{"formula": "I4/mmm SnF4(001) on I4/mmm KrF2(112)", "xc": "r2SCAN+rVV10 with HSE06 band edges", "band offset VBM(film) − VBM(substrate) [eV]": -1.71, "band offset CBM(film) − CBM(substrate) [eV]": -0.805}
{"formula": "F-43m GaAs(111)B on P-3m1 CaZn2As2(0001)", "xc": "r2SCAN+rVV10 with HSE06 band edges", "band offset VBM(film) − VBM(substrate) [eV]": -0.0242, "band offset CBM(film) − CBM(substrate) [eV]": 0.0679}
{"formula": "film of cubic zinc selenide (110) on orthorhombic silicon diselenide (110), fit 2", "xc": "r2SCAN+rVV10 with HSE06 band edges", "band offset VBM(film) − VBM(substrate) [eV]": 0.653, "band offset CBM(film) − CBM(substrate) [eV]": 0.338}
{"formula": "film of monoclinic calcium titanium silicate (100) on cubic germanium telluride (111)", "xc": "r2SCAN+rVV10 with HSE06 band edges", "band offset VBM(film) − VBM(substrate) [eV]": -4.05, "band offset CBM(film) − CBM(substrate) [eV]": 0.41}
{"formula": "P42/mnm TiO2(100) on Pm-3m Mg3NF3(100)", "xc": "r2SCAN+rVV10 with HSE06 band edges", "band offset VBM(film) − VBM(substrate) [eV]": -0.45, "band offset CBM(film) − CBM(substrate) [eV]": -2.56}
{"formula": "film of tetragonal zinc cyanamide (110) on tetragonal copper aluminum disulfide (101)", "xc": "r2SCAN+rVV10 with HSE06 band edges", "band offset VBM(film) − VBM(substrate) [eV]": -1.75, "band offset CBM(film) − CBM(substrate) [eV]": 0.0298}
{"formula": "film of orthorhombic RbO(011) on rhombohedral alumina(01-12), fit 2", "xc": "r2SCAN+rVV10 with HSE06 band edges", "band offset VBM(film) − VBM(substrate) [eV]": 4.86, "band offset CBM(film) − CBM(substrate) [eV]": 0.166}
{"formula": "film of B1 cadmium oxide (100) on monoclinic Zn3Mo2O9(001)", "xc": "r2SCAN+rVV10 with HSE06 band edges", "band offset VBM(film) − VBM(substrate) [eV]": 0.647, "band offset CBM(film) − CBM(substrate) [eV]": -2.88}
{"formula": "film of β-TeO3(11-20) on cubic indium phosphide (110)", "xc": "r2SCAN+rVV10 with HSE06 band edges", "band offset VBM(film) − VBM(substrate) [eV]": -2.52, "band offset CBM(film) − CBM(substrate) [eV]": -0.75}
{"formula": "film of hexagonal indium nitride (0001)A on rhombohedral GST124(0001)", "xc": "r2SCAN+rVV10 with HSE06 band edges", "band offset VBM(film) − VBM(substrate) [eV]": -1.50}
{"formula": "film of cubic silicon(100) on tetragonal rubidium azide (001)", "xc": "r2SCAN+rVV10 with HSE06 band edges", "band offset VBM(film) − VBM(substrate) [eV]": 1.82, "band offset CBM(film) − CBM(substrate) [eV]": -2.62}
{"formula": "film of rhombohedral GST124(0001) on hexagonal BaAgSb(0001)", "xc": "r2SCAN+rVV10 with HSE06 band edges", "band offset VBM(film) − VBM(substrate) [eV]": -0.955, "band offset CBM(film) − CBM(substrate) [eV]": -1.08}